Computed values

crystal & space group & system & functional & remark & result \\
\hline
Ag2 F2 O6 Se2 Zr1 & Cmce, orthorhombic & Al$_{Zr}$, at the chemical potentials of the host's decomposition phases & r²SCAN with HSE06 band edges & further charges may be stable & energy of formation for net charge 0 with the electron chemical potential at the VBM 2.46 eV; energy of formation for net charge -1 with the electron chemical potential at the VBM 3.63 eV \\
Ba1 Cu2 Se2 & Pnma, orthorhombic & La$_{Ba}$, at the chemical potential limit most favorable to the defect & r²SCAN with HSE06 band edges & further charges may be stable & energy of formation for net charge +1 with the electron chemical potential at the VBM 0.38 eV; energy of formation for net charge -1 with the electron chemical potential at the VBM 4.14 eV \\
As1 Ca3 N1 & Pnma, orthorhombic & Li$_{Ca}$, 8d (0.22, 0.02, 0.72), at the defect's most favourable chemical potentials & r²SCAN with HSE06 band edges & - & energy of formation for net charge 0 with the electron chemical potential at the VBM 1.25 eV; energy of formation for net charge -1 with the electron chemical potential at the VBM 1.25 eV \\
monoclinic aluminum niobate & - & Vac$_{Al}$, at the chemical potential limit most favorable to the defect & r²SCAN with HSE06 band edges & further charges may be stable & energy of formation for net charge +2 with the electron chemical potential at the VBM 3.08 eV; energy of formation for net charge +1 with the electron chemical potential at the VBM 4.33 eV; energy of formation for net charge 0 with the electron chemical potential at the VBM 6.37 eV; energy of formation for net charge -1 with the electron chemical potential at the VBM 7.96 eV; energy of formation for net charge -2 with the electron chemical potential at the VBM 9.82 eV; energy of formation for net charge -3 with the electron chemical potential at the VBM 12.23 eV \\
CdZn3Te4 & P-43m & In on Cd's site, in the growth that favours it most & r²SCAN+rVV10 with HSE06 band edges & further charges may be stable & energy of formation for net charge +1 with the electron chemical potential at the VBM -0.77 eV; energy of formation for net charge -1 with the electron chemical potential at the VBM 3.11 eV \\
Pb1 Sn1 Te2 & R3m, rhombohedral & Bi$_{Pb}$, at the chemical potential limit most favorable to the defect & r²SCAN+rVV10 with HSE06 band edges & further charges may be stable & energy of formation for net charge +1 with the electron chemical potential at the VBM 0.17 eV; energy of formation for net charge -1 with the electron chemical potential at the VBM 0.35 eV \\
BaCa(CO3)2 & P21/m & Li on Ca's site, in the growth that favours it most & r²SCAN with HSE06 band edges & further charges may be stable & energy of formation for net charge 0 with the electron chemical potential at the VBM 1.09 eV; energy of formation for net charge -1 with the electron chemical potential at the VBM 2.72 eV \\
As1 S2 Sb2 & C2/m, monoclinic & Vac$_{As}$, at the chemical potential limit most favorable to the defect & r²SCAN+rVV10 with HSE06 band edges & - & energy of formation for net charge +1 with the electron chemical potential at the VBM 0.99 eV; energy of formation for net charge -1 with the electron chemical potential at the VBM 2.03 eV \\